First-principles data

## PrNiSi2 in Amm2
MACE-MPA-0 (machine-learned potential) results
cell volume V: 164.9 Å³
number of formula units Z: 2

## Sr2Pt3Sn in R-3m
r2SCAN results
volume of the conventional unit cell (hexagonal axes, 18 atoms): 385.5 Å³

## beta-vanadium(V) oxide
r²SCAN+D3(BJ) results
conventional cell volume (Z = 2): 157.0 Å³

## MoSSe in P63mc
SevenNet-l3i5+D3(BJ) (machine-learned potential) results
volume of the unit cell: 110.5 Å³
number of formula units Z: 2
volume per atom: 18.42 Å³

## Sr2PdZnN in P4/mmm
HSE06 results
unit cell volume (5 atoms): 108.9 Å³

## Mg2CdZnSe4 in Amm2
r²SCAN+rVV10 results
cell volume: 410.8 Å³
number of formula units Z: 2

## Zr3S4Se2 in C2/m
rev-vdW-DF2 results
unit-cell volume (Z = 2): 425.8 Å³

## SrBi3O4Br3 in I4mm
rev-vdW-DF2 results
cell volume (Z = 2): 458.3 Å³

## ordered CdS0.5Te0.5 in Cm
Stillinger-Weber (force field) results
unit-cell volume (16 atoms): 466.0 Å³

## ordered Mg0.5Hg0.5Se in P1
HSE06 results
conventional cell volume: 222.6 Å³
number of atoms in the cell: 8

## Ba2Cd3Ge in R-3m
PET-MAD-S 1.6 (machine-learned potential) results
unit cell volume (hexagonal axes): 511.9 Å³
number of formula units Z: 3

## Cu2GaAlO4 in P-3m1
RPBE results
cell volume V (8 atoms): 89.05 Å³